DFT results

compound	symmetry	system	functional	remark	result
Na<sub>2</sub>Te<sub>2</sub>O<sub>5</sub>	C2/c	Pr<sub>Na</sub> defect, site 8f at 0.17 0.01 0.71	DD-RSH-CAM	further charges may be stable; 4f levels left out	(2+/0) defect level above the top of the valence band 3.48 eV; (2+/0) defect level below the bottom of the conduction band 1.92 eV
Ta<sub>2</sub>RuPtSn<sub>2</sub>	I-42d	C<sub>Sn</sub> defect	hybrid DFT (HSE06)	-	(1+/0) defect level above the top of the valence band 0.44 eV; (1+/0) defect level below the bottom of the conduction band 1.01 eV; (0/1−) defect level above the top of the valence band 1.12 eV; (0/1−) defect level below the bottom of the conduction band 0.33 eV; (1−/2−) defect level above the top of the valence band 1.31 eV; (1−/2−) defect level below the bottom of the conduction band 0.13 eV
YVO4	I41/amd	V vacancy	hybrid DFT (HSE06)	further charges may be stable	(3−/4−) defect level above the top of the valence band 3.98 eV; (3−/4−) defect level below the bottom of the conduction band 0.60 eV; (4−/5−) defect level above the top of the valence band 4.19 eV; (4−/5−) defect level below the bottom of the conduction band 0.38 eV
Ag2Al2SSe3	C2	cerium replacing silver	r2SCAN with HSE06 band edges	-	(2+/1+) defect level above the top of the valence band 1.72 eV; (2+/1+) defect level below the bottom of the conduction band 0.78 eV; (1+/0) defect level above the top of the valence band 2.25 eV; (1+/0) defect level below the bottom of the conduction band 0.25 eV
CdZnGe<sub>2</sub>P<sub>4</sub>	I-4	Al<sub>Ge</sub> defect, site 2d at 0 0.5 0.75	hybrid DFT (HSE06)	-	(0/1−) defect level above the top of the valence band 0.03 eV; (0/1−) defect level below the bottom of the conduction band 1.82 eV
K<sub>2</sub>ZrGe<sub>2</sub>O<sub>7</sub>	C2/c	N<sub>O</sub> defect, site 4e at 0 0.14 0.25	DD-RSH-CAM	further charges may be stable	(3+/0) defect level above the top of the valence band 2.94 eV; (3+/0) defect level below the bottom of the conduction band 5.02 eV; (0/1−) defect level above the top of the valence band 4.03 eV; (0/1−) defect level below the bottom of the conduction band 3.92 eV
NaVO<sub>2</sub>F<sub>2</sub>	P2<sub>1</sub>	N<sub>O</sub> defect, site 2a at 0.41 0.51 0.86	hybrid DFT (HSE06)	-	(3+/2+) defect level above the top of the valence band 1.93 eV; (3+/2+) defect level below the bottom of the conduction band 1.93 eV; (2+/1+) defect level above the top of the valence band 2.52 eV; (2+/1+) defect level below the bottom of the conduction band 1.34 eV
Ba<sub>3</sub>Dy<sub>4</sub>O<sub>9</sub>	R32	V<sub>O</sub> defect	DD-RSH-CAM	further charges may be stable; The perfect crystal gains by a distortion that a defect or a carrier set off in another calculation, so it is probably unstable at 0 K, and these numbers are for the undistorted form; 4f levels left out	(2+/1+) defect level above the top of the valence band 3.87 eV; (2+/1+) defect level below the bottom of the conduction band 2.15 eV; (1+/0) defect level above the top of the valence band 4.90 eV; (1+/0) defect level below the bottom of the conduction band 1.12 eV
Li<sub>2</sub>CaGeO<sub>4</sub>	I-42m	Mg<sub>Li</sub> defect	r2SCAN with HSE06 band edges	-	(1+/1−) defect level above the top of the valence band 5.35 eV; (1+/1−) defect level below the bottom of the conduction band 0.83 eV
MgBeSi<sub>2</sub>P<sub>4</sub>	I-4	V<sub>Be</sub> defect	r2SCAN with HSE06 band edges	-	(2+/1+) defect level above the top of the valence band 0.63 eV; (2+/1+) defect level below the bottom of the conduction band 1.34 eV; (1−/2−) defect level above the top of the valence band 1.15 eV; (1−/2−) defect level below the bottom of the conduction band 0.83 eV
Na<sub>3</sub>BP<sub>2</sub>	P2<sub>1</sub>/c	Si<sub>P</sub> defect, site 4e at 0.0 0.72 0.36	hybrid DFT (HSE06)	-	(1+/0) defect level above the top of the valence band 0.33 eV; (1+/0) defect level below the bottom of the conduction band 2.28 eV; (0/1−) defect level above the top of the valence band 1.00 eV; (0/1−) defect level below the bottom of the conduction band 1.61 eV
Zn3BeTe4	I-42m	interstitial H	hybrid DFT (HSE06)	-	(1+/1−) defect level above the top of the valence band 0.93 eV; (1+/1−) defect level below the bottom of the conduction band 1.85 eV
chalcopyrite AgAlSe2	I-42d	As on Se's site	r2SCAN with HSE06 band edges	-	(0/1−) defect level above the top of the valence band 1.19 eV; (0/1−) defect level below the bottom of the conduction band 1.11 eV
pyrite-type SnO<sub>2</sub>	-	C<sub>O</sub> defect	hybrid DFT (HSE06)	further charges may be stable	(1+/0) defect level above the top of the valence band 2.57 eV; (1+/0) defect level below the bottom of the conduction band 0.00 eV
La<sub>4</sub>Zr<sub>3</sub>O<sub>12</sub>	P1	Nb<sub>Zr</sub> defect, site 1a at 0.72 0.41 0.88	DD-RSH-CAM	-	(2−/3−) defect level above the top of the valence band 6.00 eV; (2−/3−) defect level below the bottom of the conduction band 0.56 eV
Cd5SeS4	R3m	Cd vacancy, site 3a at 0 0 0	hybrid DFT (HSE06)	further charges may be stable	(2+/0) defect level above the top of the valence band 0.37 eV; (2+/0) defect level below the bottom of the conduction band 1.34 eV; (0/1−) defect level above the top of the valence band 0.75 eV; (0/1−) defect level below the bottom of the conduction band 0.97 eV; (1−/2−) defect level above the top of the valence band 1.00 eV; (1−/2−) defect level below the bottom of the conduction band 0.72 eV
Cu<sub>2</sub>ZnSiTe<sub>2</sub>S<sub>2</sub>	C2	substitutional vanadium on the Zn site	hybrid DFT (HSE06)	-	(1+/0) defect level above the top of the valence band 0.26 eV; (1+/0) defect level below the bottom of the conduction band 1.52 eV
a-Zr<sub>33.33</sub>O<sub>66.67</sub>	-	Li<sub>i</sub> defect, mean over sites	DFT (r2SCAN)	the same calculation in HSE06 failed its lab check; a learned potential made the glass	(1+/0) defect level above the top of the valence band 3.74 eV
AgAl<sub>3</sub>As<sub>2</sub>Se<sub>2</sub>	P-4m2	C<sub>As</sub> defect	DD-RSH-CAM	-	(0/1−) defect level above the top of the valence band 0.14 eV; (0/1−) defect level below the bottom of the conduction band 2.30 eV
SrAu<sub>2</sub>O<sub>4</sub>	I4<sub>1</sub>/a	H<sub>i</sub> defect	DD-RSH-CAM	-	(1+/1−) defect level above the top of the valence band 3.09 eV; (1+/1−) defect level below the bottom of the conduction band 1.13 eV
AgCd2InS4	I-42m	In vacancy	r2SCAN+rVV10 with HSE06 band edges	further charges may be stable	(0/1−) defect level above the top of the valence band 0.94 eV; (0/1−) defect level below the bottom of the conduction band 0.82 eV; (1−/2−) defect level above the top of the valence band 1.47 eV; (1−/2−) defect level below the bottom of the conduction band 0.29 eV; (2−/3−) defect level above the top of the valence band 1.60 eV; (2−/3−) defect level below the bottom of the conduction band 0.16 eV
Rh<sub>2</sub>O<sub>3</sub>(II)	-	Cl<sub>O</sub> defect, site 8d at 0.15 0.11 0.39	hybrid DFT (HSE06)	-	(1+/0) defect level above the top of the valence band 2.16 eV; (1+/0) defect level below the bottom of the conduction band 0.38 eV
tetragonal Ba<sub>2</sub>MgSi<sub>2</sub>O<sub>7</sub>	-	Al<sub>Si</sub> defect	r2SCAN with HSE06 band edges	further charges may be stable	(0/1−) defect level above the top of the valence band 1.97 eV; (0/1−) defect level below the bottom of the conduction band 4.30 eV
quartz (SiO<sub>2</sub>)	P3<sub>2</sub>21	Hf<sub>Si</sub>-Hf<sub>Si</sub> associate	DFT (r2SCAN)	-	(1+/0) defect level above the top of the valence band -0.18 eV; (0/1−) defect level above the top of the valence band 6.19 eV
Li<sub>2</sub>(OH)I	Pnma	V<sub>O</sub> defect	hybrid DFT (HSE06)	further charges may be stable	(2+/0) defect level above the top of the valence band 1.32 eV; (2+/0) defect level below the bottom of the conduction band 4.13 eV
Sr6Y2Ga4O15	C2	Li on Sr's site, site 2a at 0 0 0	DD-RSH-CAM	further charges may be stable	(0/1−) defect level above the top of the valence band 2.27 eV; (0/1−) defect level below the bottom of the conduction band 4.63 eV
YZn<sub>3</sub>N<sub>3</sub>	P6<sub>3</sub>/mmc	Al<sub>Zn</sub> defect, site 2c at 1/3 2/3 0.25	hybrid DFT (HSE06)	-	(1+/0) defect level above the top of the valence band 1.84 eV; (1+/0) defect level below the bottom of the conduction band 0.00 eV
4H-SiC	P6<sub>3</sub>mc	Ga<sub>Si</sub>-V<sub>C</sub> associate	DFT (r2SCAN)	-	(1+/0) defect level above the top of the valence band 1.63 eV; (0/1−) defect level above the top of the valence band 2.12 eV
zircon (ZrSiO<sub>4</sub>)	-	Al<sub>Si</sub>-N<sub>O</sub> associate	PBE0	the host may rearrange around Al_Si–N_O(+2)	(3+/2+) defect level above the top of the valence band 2.44 eV; (2+/1−) defect level above the top of the valence band 2.65 eV
zinc blende InAs	-	Pb<sub>In</sub> defect	DD-RSH-CAM	-	(1+/0) defect level above the top of the valence band 0.47 eV; (1+/0) defect level below the bottom of the conduction band 0.00 eV
Li<sub>2</sub>Mg<sub>2</sub>(SO<sub>4</sub>)<sub>3</sub>	Pbcn	Zn<sub>Li</sub> defect	hybrid DFT (HSE06)	further charges may be stable	(1+/1−) defect level above the top of the valence band 5.28 eV; (1+/1−) defect level below the bottom of the conduction band 2.48 eV
Cu2HgGeSe2S2	C2	interstitial H	r2SCAN with HSE06 band edges	-	(1+/0) defect level above the top of the valence band 0.75 eV; (1+/0) defect level below the bottom of the conduction band 0.01 eV